Calculated properties

Crystal	Symmetry	Case	Method	Remark	Result
La₂SrO₄	Cmcm, no. 63	Ba atom occupying a La lattice site (Ba(La)), 12.5% Ba doping	TASK	doubtful: the cells may differ in a second way, such as a distortion that only some of them made, so their differences needn't come from the stated change	largest on-site spin moment 0.194 μB
WMnBaO₆	P312, no. 149	ε_[112̄0] = +2%, uniaxial	DFT-HSE06	-	largest on-site spin moment 2.775 μB; strain energy 2.739 meV atom⁻¹; applied uniaxial stress (σ > 0 for tension) 3.107 GPa
NiBa₂F₆	-	(0001) slab, ~9 Å thick, indexed on the ordered crystal's axes, outermost Ba replaced by Sr	DFT-r2SCAN	-	largest on-site spin moment 1.727 μB
orthorhombic CuGeO₃	-	under biaxial strain of +1% in the (001) plane	vdW-DF2	not the ground state	largest on-site spin moment 0.000 μB
NiC₂N₂SeS	Cm, no. 8	-	AM05+U+SOC	-	largest on-site spin moment 1.587 μB; max. abs. orbital moment on a single atom 0.183 μB
CoFCl	P21/m	spins 90° spiral	DFT (LDA)	-	largest on-site spin moment 2.300 μB; ΔE with respect to the parallel-spin start 74.38 meV per Co atom
VSnPtS6	Cm	-	HSE06+D3(BJ)	-	largest on-site spin moment 1.287 μB; electronic density of states near the Fermi level (within about 0.4 eV) 0.108 states/eV per atom; spin polarization P close to the Fermi level 42.56 %
FeLa₂LiO₆	R3̄, no. 148	under biaxial strain of -3% in the (112̄0) plane	DFT-r2SCAN	not the ground state	largest on-site spin moment 2.420 μB; strain energy 17.87 meV atom⁻¹; average in-plane stress (tensile positive) -9.076 GPa